Within r2SCAN meta-GGA, ZrMn₃P₂ (C2/m, no. 12) is found to have a resistivity times mean free path along worst axis of 35.6 ×10⁻¹⁶ Ω m² and a spin polarisation of current of -10 %.
Ta₂NbMn₃ (P4/mmm, no. 123) was studied in r2SCAN meta-GGA, where its resistivity times mean free path along worst axis equals 16.9 ×10⁻¹⁶ Ω m².
Y₃Ga₃Al (C2/m, no. 12) was studied in r2SCAN meta-GGA, where its resistivity times mean free path along worst axis equals 44.5 ×10⁻¹⁶ Ω m² and its spin polarisation of current equals 33 %.
Sr₂Zn₂Si₃ (Cmcm, no. 63) was studied in r2SCAN meta-GGA, where its resistivity times mean free path along worst axis equals 101 ×10⁻¹⁶ Ω m².
Within r2SCAN meta-GGA, Ca2Ir3In9 (Cmcm) is found to have a resistivity times mean free path along worst axis of 35.1 ×10⁻¹⁶ Ω m².
Within r2SCAN meta-GGA, Pd₈Bi₂S (Immm, no. 71) is found to have a resistivity times mean free path along worst axis of 34.9 ×10⁻¹⁶ Ω m².
Within r2SCAN meta-GGA, Th₂Al₇ (Pbam, no. 55) is found to have a resistivity times mean free path along worst axis of 23.1 ×10⁻¹⁶ Ω m².
Pd₃Au₂Bi (P3̄m1, no. 164) was studied in r2SCAN meta-GGA, where its resistivity times mean free path along worst axis equals 15.4 ×10⁻¹⁶ Ω m².
Within r2SCAN meta-GGA, SrOsO3 (Pnma) is found to have a resistivity times mean free path along worst axis of 25.7 ×10⁻¹⁶ Ω m² and a spin polarisation of current of -99 %.
Within r2SCAN meta-GGA, Mg₃Ni₄In (P4/mmm, no. 123) is found to have a resistivity times mean free path along worst axis of 11.5 ×10⁻¹⁶ Ω m² and a spin polarisation of current of 54 %.
Within r2SCAN meta-GGA, ErFe₄Al₈ (I4/mmm, no. 139) is found to have a resistivity times mean free path along worst axis of 26.4 ×10⁻¹⁶ Ω m² and a spin polarisation of current of 16 %.
Ca3Cu2Sn2P4 (P-3m1) was studied in r2SCAN+rVV10, where its resistivity times mean free path along worst axis equals 753 ×10⁻¹⁶ Ω m².
Within r2SCAN meta-GGA, Ti₅Co (Cmcm, no. 63) is found to have a resistivity times mean free path along worst axis of 18.5 ×10⁻¹⁶ Ω m².
Within r2SCAN meta-GGA, BaPdAlSi₂ (I4̄m2, no. 119) is found to have a resistivity times mean free path along worst axis of 30.3 ×10⁻¹⁶ Ω m².
Y2MnGa8 (P4/mmm) was studied in r2SCAN meta-GGA, where its resistivity times mean free path along worst axis equals 24.7 ×10⁻¹⁶ Ω m².
Within r2SCAN meta-GGA, ScTa₄Ru₅ (P4/mmm, no. 123) is found to have a resistivity times mean free path along worst axis of 28.9 ×10⁻¹⁶ Ω m² and a spin polarisation of current of 13 %.